Q: What does WC give for Pb2PdLaSi (I4mm)?
A: The electronic DOS in a window of about ±0.2 eV centered on the Fermi energy is 0.303 states/eV per atom.

Task: estimate the r2SCAN result for Pt7RhLa2P (Amm2).
Answer: R(450 nm) 53 %, R(550 nm) 58 %, R(633 nm) 61 % and R(650 nm) 61 %

Task: estimate the r2SCAN result for Zn2NpO2(PO4)2 (C2/m).
Answer: hull distance 0.0 meV per atom, E_coh per atom 5.25 eV/atom, D_calc 5.15 g/cm³ and formation energy per atom including spin-orbit coupling -2.431 eV/atom

Task: estimate the r2SCAN result for Sc2Sr3TeO9 (P-3m1).
Answer: hull distance 0.0 meV per atom, E_coh per atom 5.75 eV/atom, D_calc 5.24 g/cm³ and formation energy per atom including spin-orbit coupling -2.990 eV/atom

Task: estimate the r²SCAN+rVV10 result for C15H15N5O4 (P-1).
Answer: hull distance 390 meV per atom, E_coh per atom 4.83 eV/atom and D_calc 1.57 g/cm³

Task: estimate the r2SCAN result for V4Hf3P4 (Immm).
Answer: EFG tensor eigenvalue Vzz for V 2.05 ×10²¹ V/m², η of the EFG at V 0.55, size of the V NMR quadrupolar coupling CQ 2.58 MHz and maximum vanadium nuclear quadrupole resonance (NQR) frequency 0.535 MHz

Q: What does r²SCAN+rVV10 give for Ir (100) [Fm-3m] deposited on MgGeP2 (001) [I-42d] (remark: this method failed a lab check: work of separation)?
A: The separation work is 4.01 J/m2.

Q: What does r2SCAN give for AlMn22C6 (Fm-3m)?
A: The minimum Mn–C interatomic distance is 2.06 Å, the minimum Mn–Mn interatomic distance is 2.43 Å and the minimum Mn–Al interatomic distance is 2.57 Å.

Task: estimate the HSE06 result for ordered In0.5Al0.5As0.5Sb0.5 (P4/mmm).
Answer: computed E_gap 0.00 eV

Q: What does r2SCAN give for Cu2Ba3 (P4/mbm)?
A: The ε″ (interband, 3 eV) is 6.2 and the ε″ (interband, 5 eV) is 2.5.

Task: estimate the r2SCAN result for glassy silicon boron oxynitride (Si0.8B0.2O0.76N0.76) (remark: a learned potential made the glass).
Answer: static dielectric constant ε0 5.73

Task: estimate the r2SCAN result for La3Mg2Zn (Cmmm).
Answer: electronic density of states at the Fermi level N(EF) 1.04 per eV per atom

Task: estimate the r2SCAN result for tribarium tungstate (P-1).
Answer: minimum W–O interatomic distance 1.88 Å and minimum Ba–O interatomic distance 2.58 Å

Task: estimate the r2SCAN result for Rb2GeBr2I2 (I4/mmm).
Answer: hole effective mass (harmonic mean over directions) 0.177 m0, shear modulus (VRH average) 7.58 GPa, polycrystalline Young's modulus (Hill) 19.69 GPa, elastic constant C11 39.30 GPa and elastic constant C12 8.28 GPa

Task: estimate the PET-MAD-S 1.6 (machine-learned potential) result for SnAg2Cl6 (R-3).
Answer: average volume per atom 25.6 Å3/atom

Q: What does HSEsol give for filled skutterudite Fe4PrP12 (remark: 4f moments left out)?
A: The total magnetic moment per atom is 0.03 μB/atom.

Task: estimate the r²SCAN+U result for SnMn4O8 (C2/m).
Answer: hull distance 92 meV per atom, D_calc 4.87 g/cm³ and formation energy per atom including spin-orbit coupling -1.912 eV/atom

Task: estimate the r2SCAN result for Fe6TeO12 (R-3).
Answer: E_compound − E_competing phases 85 meV per atom

Task: estimate the r2SCAN result for CaLaPd2 (Amm2).
Answer: elastic modulus c44 21.0 GPa, elastic modulus c55 33.5 GPa and elastic modulus c66 26.3 GPa

Task: estimate the r²SCAN+rVV10 result for SnHgAs2 (R-3m).
Answer: bulk modulus B 75 GPa

Q: What does r²SCAN+rVV10 give for EuO(NO3) (Aem2)?
A: The minimum N–O interatomic distance is 1.19 Å and the minimum Eu–O interatomic distance is 2.28 Å.

Q: What does r²SCAN+rVV10 with HSE06 band edges give for copper-site magnesium (Mg_Cu) in SnCdCu2Te3S (Cm)?
A: The charge-state transition level (+1/0) referenced to the VBM is 0.71 eV and the charge-state transition level (+1/0) under the CBM is 0.02 eV.

Task: estimate the HSE06 result for Ir2AlBa4O10 (Cmc21).
Answer: computed min. direct gap 1.19 eV

Q: What does PET-MAD-S 1.6 (machine-learned potential) give for Cd2OTe (P3m1) (at 1 GPa)?
A: The lowest optical phonon frequency at Γ (imaginary shown as negative) is 33.73 cm⁻¹.